Computed values

Crystal  Space group  Method  Result
TiVB3  Pmma  DFT (r2SCAN)  volume of the conventional unit cell 173.8 Å³; number of atoms in the cell 20
NbV5C3  C2/m  DFT (r2SCAN)  volume of the conventional unit cell (Z = 4) 418.0 Å³
Ge  Ia-3  DFT-PBEsol  volume of the conventional unit cell (16 atoms) 335.6 Å³
Zr3Sn3N8  R-3m  DFT-PBEsol  volume of the conventional unit cell (hexagonal axes) 562.1 Å³; number of formula units Z 3
LiScAuAl  F-43m  AM05  volume of the conventional unit cell (16 atoms) 258.6 Å³
Ca2PdCuP2  P-6m2  DFT (r2SCAN)  volume of the conventional unit cell 115.1 Å³; number of atoms in the cell 6
Sc3MgNi2Si4  Cm  DFT (r2SCAN)  volume of the conventional unit cell (20 atoms) 320.4 Å³
Ti2ZnAl  P4/mmm  DFT (r2SCAN)  volume of the conventional unit cell 63.28 Å³; number of atoms in the cell 4